First-principles data

At the r2SCAN+rVV10 with HSE06 band edges level, 1L-PtSeTe/1L-MoxW1−xTe2 (x = 0.25) (remark: this method failed a lab check: barrier for holes) shows a VBO (Mo0.25W0.75Te2 − PtSeTe) of -0.066 eV.
At the r2SCAN+rVV10 with HSE06 band edges level, 1L-SnS/1L-MoSeS (remark: this method failed a lab check: barrier for holes) shows a VBO (MoSeS − SnS) of -1.015 eV.
According to r2SCAN+rVV10 with HSE06 band edges, Mo0.75W0.25S2 on MoSe2 (remark: this method failed a lab check: barrier for holes) has a VBO (MoSe2 − Mo0.75W0.25S2) of 0.541 eV.